First-principles data

r²SCAN predicts that CaY2Pd (Cmcm) has a total magnetic moment per formula unit of 1.29 Bohr magnetons.
HSE06 gives Ag2ZnSiSe4 (Pmn21) a total magnetic moment per formula unit of 0.00 Bohr magnetons.
r²SCAN gives Ag3Fe (Pm-3m, #221) (remark: not the ground state) a total magnetic moment per formula unit of 3.11 Bohr magnetons.
r²SCAN predicts that NbNi9Sc2 (P4/mmm, #123) (remark: the magnetic order is undecided) has a total magnetic moment per formula unit of 0.25 Bohr magnetons.
r²SCAN predicts that As4BaTlV4 (P4/mmm, #123) has a total magnetic moment per formula unit of 0.00 Bohr magnetons.
r²SCAN gives EuI2 (Pnma, #62) a total magnetic moment per formula unit of 7.00 Bohr magnetons.
PBE+U predicts that CsMnNiF6 (Imma) (remark: other calculations of this phase find no net moment) has a total magnetic moment per formula unit of 2.00 Bohr magnetons.
r²SCAN gives MgIn2 (Cmmm) a total magnetic moment per formula unit of 0.00 Bohr magnetons.